Task: estimate the DFT-PBEsol result for yttrium lutetium scandium oxide (YLuSc2O6) (R3, no. 146).
Answer: conventional cell volume (hexagonal axes, Z = 3) 395.4 Å³ and volume per atom 13.18 Å³

Task: estimate the DFT-PBE result for cadmium beryllium selenide (CdBe4Se5) (I-4m2, no. 119).
Answer: conventional cell volume (20 atoms) 389.7 Å³ and volume per atom 19.49 Å³

Task: estimate the HSEsol result for SnGe8Pb3 (Pmm2, no. 25).
Answer: conventional cell volume (12 atoms) 327.9 Å³ and volume per atom 27.32 Å³

Task: estimate the DFT-r2SCAN result for NbTi3Ge2C2 (P3m1, no. 156).
Answer: conventional cell volume (8 atoms) 108.2 Å³ and volume per atom 13.53 Å³

Q: What does DFT-r2SCAN give for lithium zinc chloride (Li2ZnCl4) (Fd-3m, no. 227)?
A: The conventional cell volume (56 atoms) is 1098 Å³.

Task: estimate the r2SCAN+rVV10 result for Li4Lu5Po8Te2 (P-3m1).
Answer: conventional cell volume 568.9 Å³, number of formula units Z 1 and volume per atom 29.94 Å³

Q: What does DFT-r2SCAN give for lutetium indium zirconium oxide (Lu2In2Zr3O12) (P1, no. 1)?
A: The conventional cell volume (19 atoms) is 237.9 Å³.

Q: What does MACE-MPA-0 (machine-learned potential) give for cobalt vanadium phosphide (CoVP2) (P6_3/mmc, no. 194)?
A: The conventional cell volume (Z = 2) is 98.58 Å³.

Q: What does DFT-PBEsol give for lithium barium antimonide (LiBaSb) (P6_3/mmc, no. 194)?
A: The conventional cell volume (6 atoms) is 184.2 Å³ and the volume per atom is 30.70 Å³.

Task: estimate the DFT-r2SCAN result for Ca2NiRh (Immm).
Answer: conventional cell volume 156.1 Å³ and number of formula units Z 2

Q: What does DFT-r2SCAN give for TiNi3Cu2 (P4/mmm)?
A: The conventional cell volume is 69.86 Å³, the number of formula units Z is 1 and the volume per atom is 11.64 Å³.

Task: estimate the DFT-r2SCAN result for CrGe15Te8Se8 (P1, no. 1).
Answer: conventional cell volume (32 atoms) 819.8 Å³